hybrid DFT (HSE06) run on a-ZrSiO₄, H substitutional on O (H_O), avg. over sites (remark: this method missed its lab check; a learned potential made the glass; only 3 of 6 sites gave a value) finished: ε_vert(0→+1) − E_VBM = 3.36 eV, vertical CTL (0 → +1) depth from the CBM = 2.23 eV, ε_vert(-1→0) − E_VBM = 1.96 eV, vertical CTL (-1 → 0) depth from the CBM = 3.53 eV
hybrid DFT (HSE06) run on triclinic palladium gold fluoride (PdAu₂F₆) [P1̄, no. 2] finished: calculated minimum direct energy gap = 1.95 eV, calculated band gap including spin-orbit coupling = 1.91 eV, calculated smallest same-k valence-to-conduction gap with SOC = 2.01 eV
r2SCAN+U run on monoclinic BaMo₂(P₂O₇)₂ [C2/c, no. 15] finished: C46 = 11.3 GPa
r2SCAN+rVV10 run on triclinic Cs₂Hg₃Ge₂S₈ [P1̄, no. 2] finished: number of electrons in occupied 5p states per Cs atom = 6.0, occupied Cs 5p band centre relative to the VBM = -7.37 eV, number of electrons in occupied 5d states per Hg atom = 9.9, occupied Hg 5d band centre relative to the VBM = -6.22 eV, number of electrons in occupied 4s states per Ge atom = 1.2, occupied Ge 4s band centre relative to the VBM = -9.84 eV
DFT (r2SCAN) run on tetragonal Yb₂IrIn₈ intermetallic [P4/mmm, no. 123] finished: real part of the dielectric constant at a wavelength of 633 nm = -12, imaginary dielectric function ε2(633 nm) = 27
r2SCAN+U run on Tl2InVF6 [P-1] finished: net spin moment = 0.20 μB/atom
r2SCAN+rVV10 run on C16H15 [P-1] finished: ΔHf = -0.05 eV/atom
r2SCAN with HSE06 band edges run on zircon LuVO₄, H in an interstitial position (Hᵢ) finished: (+/0) thermodynamic transition level above the valence band edge = 3.53 eV, (+/0) thermodynamic transition level below the conduction band edge = 0.95 eV
PBEsol+DMFT run on YRuPO [P4/nmm] finished: maximum dynamically screened moment of a d shell in the paramagnetic state = 0.062 Bohr magnetons, highest instantaneous on-site magnetic moment of the d electrons = 1.441 Bohr magnetons, mass enhancement m*/m = 1.085
DFT (r2SCAN) run on Dy5(BO3)2F9 [C2/c] finished: EFG tensor eigenvalue Vzz for B = 2.89 ×10²¹ V/m², η of the EFG at B = 0.05, size of the B NMR quadrupolar coupling CQ = 2.84 MHz, highest NQR transition frequency for B = 1.42 MHz
DFT (r2SCAN) run on Na2Cr2AsSe6 [C2/m] finished: DOS effective mass md* of the conduction band = 1.7 m_e, 300 K effective density of conduction-band states NC = 5.5e+19 cm⁻³, energy separation to the next conduction band of the same spin = 1.00 eV, energy separation to the opposite-spin conduction band minimum = 1.81 eV, effective mass of a hole (m*h) = 1.0 m_e, hole density-of-states effective mass = 3.4 m_e
DFT (r2SCAN) run on AgScTe2O8 [Cmmm] finished: EFG tensor eigenvalue Vzz for Ag = -4.72 ×10²¹ V/m², η of the EFG at Ag = 0.75, EFG tensor eigenvalue Vzz for Sc = -5.41 ×10²¹ V/m², η of the EFG at Sc = 0.80, size of the Sc NMR quadrupolar coupling CQ = 28.8 MHz, highest NQR transition frequency for Sc = 5.74 MHz
AMSET without the carriers' screening of phonons (r2SCAN's bands fitted to HSE06's, with spin-orbit coupling) run on Cu2SiTe2Se [Cmc21] finished: electron mobility at 600 K (AMSET) = 63 cm²/(V s), maximum n-type power factor at 600 K (AMSET) = 20.2 μW/(cm K²), n-type Seebeck coefficient S (10¹⁹ cm⁻³, 600 K, AMSET) = -381 uV/K, peak n-type ZT at 600 K with an assumed lattice thermal conductivity = 0.91, electron mobility μe at 600 K along the second-highest-mobility axis (AMSET) = 58 cm²/(V s), intrinsic electron–polar-phonon scattering rate at 600 K = 30.7 per ps
DFT (r2SCAN) run on monoclinic Ba₈Ca₂Mg intermetallic [C2/m, no. 12] finished: shear modulus G = 6.2 GPa, elastic modulus (E) = 15.5 GPa, lateral contraction ratio ν = 0.25, crystal density = 3.17 g/cm³, hydrostatic bulk modulus = 10.2 GPa, elastic anisotropy (universal index) = 1.5
hybrid DFT (HSE06) run on BAl3N3Sb [P3m1] finished: DOS within ~0.2 eV of EF = 0.127 states/eV per atom
PET-OMat-S (machine-learned potential) run on tetragonal Rb₂Li₂STe [P4mm, no. 99] finished: atomic volume = 28.5 Å^3/atom
r2SCAN with HSE06 band edges run on tetragonal Sc₂TeO₆ [P4₂/mnm, no. 136], Sc self-interstitial (Scᵢ), defect formation energy minimized over growth conditions finished: ΔEf(q = +3) with the Fermi energy at the VBM = -2.25 eV, ΔEf(q = 0) with the Fermi energy at the VBM = 5.77 eV, ΔEf(q = -1) with the Fermi energy at the VBM = 8.19 eV
DFT (r2SCAN) run on hexagonal copper germanide (Cu₁₀Ge₃) [P6₃/m, no. 176] finished: reflectance at 450 nm = 55 %, reflectance at 550 nm = 64 %, reflectance at 633 nm = 69 %, reflectance at 650 nm = 69 %
hybrid DFT (HSE06) run on hafnium zirconium oxide (HfZrO₄) [Pc, no. 7], complex formed by a Si substitutional on Hf and a Si substitutional on Hf (Si_Hf–Si_Hf), chemically ordered alloy (remark: the host may rearrange around Si_Hf–Si_Hf(+2)) finished: defect magnetic moment μ in the q = +2 state = 2 Bohr magnetons
DFT (r2SCAN) run on rhombohedral Sc₂CuZn₁₆ intermetallic [R3m, no. 160] finished: ΔHf = -0.21 eV/atom
HSE06+SOC run on tetragonal KMgBi intermetallic [P4/nmm, no. 129] finished: equilibrium electron-hole pair density of the undoped crystal at 300 K = 5e+14 cm⁻³, equilibrium electron-hole pair density of the undoped crystal at 600 K = 1.1e+17 cm⁻³, equilibrium electron-hole pair density of the undoped crystal at 900 K = 9.2e+17 cm⁻³
r2SCAN+rVV10 run on orthorhombic gallium tin selenide (GaSnSe₃) [Cmc2₁, no. 36] finished: crystal density = 5.35 g/cm³
DFT (r2SCAN) run on Na2Cr2SiSe6 [C2/m] finished: E_hull = 25 meV/atom, crystal binding energy relative to isolated atoms = 3.55 eV/atom, crystal density = 4.46 g/cm³
hybrid DFT (HSE06) run on triclinic osmium oxide (Os₉O₁₀) [P1̄, no. 2] finished: calculated band-gap energy = 0.00 eV